Calculations on GdTaO4 (space group P2/c, No. 13) with r2SCAN+rVV10 yield a total spin moment per formula unit of 0.00 μB.

Calculations on Na4Fe5O10 (space group C2/m) with r2SCAN+U (remark: the magnetic order is undecided) yield a magnetic moment of 4.00 μB/formula unit.

With r2SCAN+U, we obtain for sarcopside Fe3(PO4)2 (remark: the magnetic order is undecided) a net moment of 4.00 μB/formula unit.

Calculations on CrGeON (space group P4/mmm, No. 123) with r²SCAN yield a magnetic moment of 0.00 μB per formula unit.

Calculations on SrAg2Bi2 (space group P4/nmm, No. 129) with GGA-PBE yield a total spin moment of 0.00 μB per formula unit.

Calculations on K2Na(SCN)3 (space group R3, No. 146) with r²SCAN yield a magnetic moment of 0.00 μB per formula unit.

With r²SCAN, we obtain for Sc24Al40O95S (space group P1, No. 1) a magnetic moment per formula unit of 0.00 μB.

Calculations on MnNbAl (space group P63/mmc, No. 194) with HSE (remark: another spin order may be lower) yield a total spin moment of 2.71 μB/formula unit.

Calculations on Ba3SiO (space group Pm-3m) with r2SCAN+rVV10 yield a total magnetic moment per formula unit of 0.00 μB.

Calculations on YMoSe3 (space group P3m1, No. 156) with LDA yield a net magnetic moment of 0.00 μB/formula unit.

Calculations on In5As3Se3 (space group Cm, No. 8) with r2SCAN+rVV10 yield a net moment of 0.00 μB/formula unit.

Calculations on Co3Pb2 (space group R-3m) with GGA-PBEsol (remark: another spin order may be lower) yield a total spin moment of 3.68 μB/formula unit.

Calculations on CoNi3 (space group P-6m2, No. 187) with r²SCAN yield a net magnetic moment of 4.05 μB per formula unit.

Calculations on U3N5 (space group R-3m, No. 166) with r²SCAN yield a total magnetic moment per formula unit of 3.00 μB.

With HSE, we obtain for RbSr(CO3)F (space group P-6m2, No. 187) a total magnetic moment per formula unit of 0.00 μB.

With r2SCAN+rVV10, we obtain for CaY3MgInSe8 (space group Pmc21) a total magnetic moment per formula unit of 0.00 μB.

With r2SCAN+rVV10, we obtain for ScVAsSe2 (space group P2/c, No. 13) a total magnetic moment of 0.00 μB/formula unit.

Calculations on Rb2Os3O5Cl7 (space group C2/c, No. 15) with r²SCAN yield a net magnetic moment of 0.00 μB per formula unit.

Calculations on Sc5O2 (space group C2/c) with r²SCAN yield a net moment of 0.00 μB/formula unit.

With r2SCAN+rVV10, we obtain for YGaSe3 (space group R3m) a net magnetic moment of 0.00 μB per formula unit.

Calculations on double perovskite Ba2FeMoO6 with HSEsol yield a total magnetic moment per formula unit of 4.0 μB.

Calculations on pyrochlore Cd2Re2O7 with BEEF-vdW (remark: in its own antiferromagnetic order) yield a magnetic moment of 0.00 μB/formula unit.

With r2SCAN+D4, we obtain for CuSbI (space group P-3m1, No. 164) a magnetic moment of 0.00 μB/formula unit.

Calculations on Ba8Pd8O23 (space group P-1, No. 2) with r2SCAN+U yield a magnetic moment per formula unit of 0.00 μB.

Calculations on NiNb3F18 (space group P-3c1, No. 165) with r2SCAN+rVV10 yield a total magnetization per formula unit of 1.00 Bohr magnetons.

With r²SCAN, we obtain for Yb4Ni13C4 (space group Cmmm, No. 65) a total magnetization of 0.00 μB per formula unit.

With LDA, we obtain for CrPt4 (space group P-1) a total spin moment of 0.00 μB per formula unit.

Calculations on LuHf7NiRh4Ir3Bi8 (space group R3m, No. 160) with r2SCAN+rVV10 yield a net magnetic moment of 0.00 μB/formula unit.

Calculations on ScWAs3 (space group Cm, No. 8) with r2SCAN+rVV10 (remark: the magnetic order is undecided) yield a net moment of 0.02 μB/formula unit.

Calculations on HfCu (space group P4/nmm, No. 129) with GGA-PBEsol yield a total magnetic moment per formula unit of 0.00 μB.

With GGA-PBE, we obtain for Li4Ga (space group I4/m) a magnetic moment of 0.00 μB/formula unit.

Calculations on HfMoSn2Se8 (space group C2/m, No. 12) with HSE (remark: another spin order may be lower) yield a magnetic moment of 1.89 μB per formula unit.